Computed values

With r²SCAN+U, we obtain for orthorhombic BiCrNbO6 in No. 35 a bulk modulus divided by modulus of rigidity of 2.23, a vl of 6.61 km s⁻¹, a shear wave velocity of 3.50 km s⁻¹, a mean sound speed of 3.91 km s⁻¹, a Debye temperature TD of 506 K and a glass limit of κ_lat of 1.4 W m-1 K-1.
Calculations on hexagonal CuAuAl2O4 in No. 187 with r2SCAN yield a bulk modulus divided by modulus of rigidity of 2.34, a vl of 6.36 km s⁻¹, a shear wave velocity of 3.32 km s⁻¹, a mean sound speed of 3.71 km s⁻¹, a Debye temperature TD of 505 K and a glass limit of κ_lat of 1.5 W m-1 K-1.
Calculations on Ba2YScS5 in Cmc21 with r²SCAN+rVV10 yield a bulk modulus divided by modulus of rigidity of 1.85, a vl of 4.77 km s⁻¹, a shear wave velocity of 2.67 km s⁻¹, a mean sound speed of 2.98 km s⁻¹, a Debye temperature TD of 299 K and a glass limit of κ_lat of 0.64 W m-1 K-1.
With r2SCAN, we obtain for orthorhombic Mo3Mn3B8 in No. 25 (remark: metallic, and in good metals electrons carry most of the heat) a bulk modulus divided by modulus of rigidity of 1.35, a vl of 8.57 km s⁻¹, a shear wave velocity of 5.23 km s⁻¹, a mean sound speed of 5.78 km s⁻¹, a Debye temperature TD of 831 K and a glass limit of κ_lat of 2.5 W m-1 K-1.
Calculations on monoclinic Co3(BO3)(PO4) in No. 8 with r²SCAN+U yield a bulk modulus divided by modulus of rigidity of 2.35, a vl of 6.40 km s⁻¹, a shear wave velocity of 3.34 km s⁻¹, a mean sound speed of 3.73 km s⁻¹, a Debye temperature TD of 499 K and a glass limit of κ_lat of 1.5 W m-1 K-1.
Calculations on Ag3Ga2AlSe6 in I-4 with r2SCAN yield a bulk modulus divided by modulus of rigidity of 3.36, a vl of 3.87 km s⁻¹, a shear wave velocity of 1.79 km s⁻¹, a mean sound speed of 2.01 km s⁻¹, a Debye temperature TD of 206 K and a glass limit of κ_lat of 0.49 W m-1 K-1.
Calculations on cubic Mn3GaN in No. 221 with r2SCAN (remark: metallic, and in good metals electrons carry most of the heat) yield a bulk modulus divided by modulus of rigidity of 1.60, a vl of 5.49 km s⁻¹, a shear wave velocity of 3.21 km s⁻¹, a mean sound speed of 3.55 km s⁻¹, a Debye temperature TD of 453 K and a glass limit of κ_lat of 1.2 W m-1 K-1.
Calculations on monoclinic Bi2CoRhO6 in No. 14 with r²SCAN+U yield a bulk modulus divided by modulus of rigidity of 2.12, a vl of 4.57 km s⁻¹, a shear wave velocity of 2.46 km s⁻¹, a mean sound speed of 2.74 km s⁻¹, a Debye temperature TD of 354 K and a glass limit of κ_lat of 0.99 W m-1 K-1.
Calculations on triclinic Ba2Sr2Ca3 in No. 2 with r2SCAN (remark: metallic, and in good metals electrons carry most of the heat) yield a bulk modulus divided by modulus of rigidity of 1.69, a vl of 2.92 km s⁻¹, a shear wave velocity of 1.68 km s⁻¹, a mean sound speed of 1.86 km s⁻¹, a Debye temperature TD of 148 K and a glass limit of κ_lat of 0.25 W m-1 K-1.
Calculations on monoclinic ordered Sr3As1.5P0.5 in No. 14 with r²SCAN+rVV10 yield a bulk modulus divided by modulus of rigidity of 2.82, a vl of 3.73 km s⁻¹, a shear wave velocity of 1.83 km s⁻¹, a mean sound speed of 2.06 km s⁻¹, a Debye temperature TD of 189 K and a glass limit of κ_lat of 0.39 W m-1 K-1.
Calculations on monoclinic Na3Co(CO3)(PO4) in No. 4 with r²SCAN+U yield a bulk modulus divided by modulus of rigidity of 3.31, a vl of 5.65 km s⁻¹, a shear wave velocity of 2.62 km s⁻¹, a mean sound speed of 2.95 km s⁻¹, a Debye temperature TD of 389 K and a glass limit of κ_lat of 1.2 W m-1 K-1.
With r2SCAN, we obtain for Fe2Al5 in P63/mmc (remark: metallic, and in good metals electrons carry most of the heat) a bulk modulus divided by modulus of rigidity of 1.33, a vl of 7.53 km s⁻¹, a shear wave velocity of 4.61 km s⁻¹, a mean sound speed of 5.09 km s⁻¹, a Debye temperature TD of 629 K and a glass limit of κ_lat of 1.6 W m-1 K-1.
With r2SCAN, we obtain for Mg2CuGa3 in Pmm2 (remark: metallic, and in good metals electrons carry most of the heat) a bulk modulus divided by modulus of rigidity of 3.34, a vl of 4.17 km s⁻¹, a shear wave velocity of 1.93 km s⁻¹, a mean sound speed of 2.17 km s⁻¹, a Debye temperature TD of 251 K and a glass limit of κ_lat of 0.67 W m-1 K-1.
Calculations on trigonal La3Ga3Al2SnO14 in No. 150 with r2SCAN yield a bulk modulus divided by modulus of rigidity of 2.76, a vl of 6.06 km s⁻¹, a shear wave velocity of 2.99 km s⁻¹, a mean sound speed of 3.36 km s⁻¹, a Debye temperature TD of 424 K and a glass limit of κ_lat of 1.2 W m-1 K-1.
With r2SCAN, we obtain for tetragonal La2Pd4AgSi3 in No. 115 (remark: metallic, and in good metals electrons carry most of the heat) a bulk modulus divided by modulus of rigidity of 4.31, a vl of 4.53 km s⁻¹, a shear wave velocity of 1.91 km s⁻¹, a mean sound speed of 2.16 km s⁻¹, a Debye temperature TD of 241 K and a glass limit of κ_lat of 0.65 W m-1 K-1.
Calculations on orthorhombic Ti5Pd6Al in No. 71 with r2SCAN (remark: metallic, and in good metals electrons carry most of the heat) yield a bulk modulus divided by modulus of rigidity of 3.73, a vl of 5.22 km s⁻¹, a shear wave velocity of 2.32 km s⁻¹, a mean sound speed of 2.62 km s⁻¹, a Debye temperature TD of 314 K and a glass limit of κ_lat of 0.89 W m-1 K-1.